Calculated properties

zinc-blende AlAs, missing As atom by HSE (remark: shallow levels aren't counted) => most positive stable charge state 3 e, lowest stable charge state q_min -1 e
rutile MgF2 (P42/mnm), interstitial Mg by r²SCAN with HSE06 band edges (remark: further charges may be stable) => transition level (2+/0) above Ev 8.06 eV, transition level (2+/0) below Ec 1.41 eV
C16H17N5O2 (Cc) by r²SCAN+rVV10 => shortest H–N bond length 1.02 angstrom, shortest C–H bond length 1.08 angstrom, shortest C–O bond length 1.22 angstrom, shortest C–N bond length 1.32 angstrom, distance between nearest nitrogen atoms 1.37 angstrom
Mg2ZnMoN4 (I-42m) by r²SCAN => largest linear electro-optic coefficient 2.01 pm/V, largest product of the cubed refractive index and the Pockels coefficient 26.1 pm/V, maximum electro-optic figure of merit n³r/ε (ε along the field) 2.25 pm/V
Cu8SiSe6 (Pmn21) by r²SCAN => ⟨V_Bader⟩(Cu) 13.9 Å³, ⟨V_Bader⟩(Si) 7.4 Å³, ⟨V_Bader⟩(Se) 24.5 Å³
Ca4Pd3Ga (Pmm2) by r²SCAN => CIE 1976 lightness 81, a* value -3, CIELAB b* 8, CIELAB chroma 9
tetragonal perovskite CsPbIBr2 (P4/mbm) by r²SCAN shifted to the HSE06 gap+SOC => theoretical absorption edge offset above Eg 0.09 eV, lowest photon energy with direct absorption coefficient α_dir ≥ 10 μm⁻¹ 2.43 eV, linear absorption coefficient (direct transitions, 589 nm) 3.7 per μm, ideal solar cell efficiency for a 0.5 μm thick absorber with direct absorption only 29.1 %
La2MnSnO6 (R-3) by r²SCAN+U => volume per atom 13.5 A^3/atom
CaHfTi2O7 (P-1), Li-for-Ca substitution, 2i site at (0.0, 0.25, 0.01) by DD-RSH-CAM => double donor level (2+/1+) above Ev 1.79 eV, double donor level (2+/1+) below Ec 4.06 eV, transition level (1+/1-) above Ev 1.94 eV, transition level (1+/1-) below Ec 3.92 eV
TiCuB (Cmcm), -2.25% (001) biaxial strain, out-of-plane dimension fixed by MACE-MPA-0 (machine-learned potential) (remark: without LO-TO splitting) => highest-frequency Γ mode without LO–TO splitting 746 cm-1
Zr2WTi3 (R-3m) by rev-vdW-DF2 => near-Fermi-level density of states (DOS, window half-width ≈ 0.2 eV) 1.744 states/eV per atom
CoNi2B2 (C2/m) by r²SCAN => theoretical band gap 0.00 eV
LaSc4 (I4/mmm), uniaxially strained by +2.4% along [001], zero transverse strain by SevenNet-l3i5 (machine-learned potential) => lowest Γ-point phonon frequency excluding acoustic modes (imaginary reported as negative) 57.88 cm-1
Ba2GaNbO6 (Fm-3m), Ti-for-Nb substitution by r²SCAN with HSE06 band edges => number of unpaired electrons in the +1 charge state 0.00, number of unpaired electrons in the 0 charge state 1, number of unpaired electrons in the -1 charge state 0.00
(100) BaNiF4 surface (Cmc21), a half layer of BaNiF4 termination above BaNiF4 by r²SCAN+U => m_loc of the uppermost Ni sites 1.70 Bohr magnetons
LuCuSn (P63mc) by r²SCAN => electronic density of states at the Fermi level N(EF) 0.12 per eV per atom
Li2Ga2S3Te (C2) by PBEsol+D3(BJ) => enthalpy of formation -0.96 eV/atom
NaCl-type SrO, F-for-O substitution, defect formation energy minimized over growth conditions by r²SCAN with HSE06 band edges (remark: further charges may be stable) => formation energy in the +1 charge state with the Fermi level at the valence band maximum -3.57 eV, formation energy in the 0 charge state with the Fermi level at the valence band maximum 1.21 eV
trigonal GeO2(10-10)/tetragonal SnO2(101) by r²SCAN+rVV10 => shortest film–substrate distance 1.81 angstrom, interfacial dipole 2.01 eV
TlAgHgS2 (C2/m) by r²SCAN+rVV10 => energy separation ΔE to the next valence band 0.39 eV
YAP (YAlO3) by r²SCAN => shear modulus G 125 GPa, Young's modulus 314 GPa
BiMn7O12 (Im-3) by r²SCAN => μ0M 1.58 T, spin polarisation P(EF) 100 %
La4As3S (P2/c) by HSE => theoretical band gap 0.00 eV
TaNiB2 (I41/amd), H interstitial by r²SCAN => interstitial hydrogen binding energy -1.14 eV, effective volume of one added hydrogen atom 2.4 Å³, change in total cell magnetisation on addition of one hydrogen atom 0.08 Bohr magnetons
Ba2AgZn2Al (Ibam) by r²SCAN => resistivity–mean free path product along the worst axis 66.6 ×10⁻¹⁶ Ω m²
Ni5Pt6Sn (Immm) by r²SCAN => volume per atom 13.8 A^3/atom
NiCuGaAl (F-43m) by HSE => lowest Γ-point phonon frequency excluding acoustic modes (imaginary reported as negative) 132.6 cm-1
La4Al3O10 (I4/mmm) by r²SCAN => percentage lattice strain Δa/a at 1% volume dilatation 0.34, Δc/c0 in percent at a ΔV/V0 of 1% 0.33
InGaZnO4 (P2/m), F interstitial complexed with an Al-for-Zn substitution, ordered alloy structure by HSE (remark: the host may rearrange around Al_Zn–F_i(+1)) => net spin moment at charge +1 1 Bohr magnetons
bilayer LaGeI by r²SCAN+rVV10 (remark: this method failed a lab check: normal stiffness) => layer-breathing force constant per unit area (Kz) 31.7 GPa/nm
Mg4Te3I2 (I-4m2) by r²SCAN+rVV10 => bulk modulus B0 21 GPa
Ba2PtGaO6 (R-3m) by r²SCAN => Ba 5p orbital occupancy per atom 5.9, occupied Ba 5p band center relative to the Fermi level -11.01 eV, Pt 5d orbital occupancy per atom 7.4, occupied Pt 5d band center relative to the Fermi level -4.44 eV, Ga 4s orbital occupancy per atom 0.5, occupied Ga 4s band center relative to the Fermi level -6.40 eV